Calculated properties

| compound | symmetry | case | functional | remark | result |
|---|---|---|---|---|---|
| Mg2Cu3Si | P63/mmc | (10-12) surface | r²SCAN | on (10−12), next to Cu | energy barrier for H2 dissociation from the molecularly adsorbed state (r²SCAN) 0.49 eV; r2SCAN activation energy for H2 dissociation from the gas phase 0.404 eV; E_TS for H2 dissociation in r2SCAN 0.40 eV |
| CaHgCd2 | Cmcm | (041) surface | r²SCAN | on (041), next to Ca and Hg | energy barrier for H2 dissociation from the molecularly adsorbed state (r²SCAN) 0.43 eV; r2SCAN activation energy for H2 dissociation from the gas phase 0.348 eV; DFT-r2SCAN energy of side-by-side H2 dissociation products 0.07 eV; E_TS for H2 dissociation in r2SCAN 0.35 eV |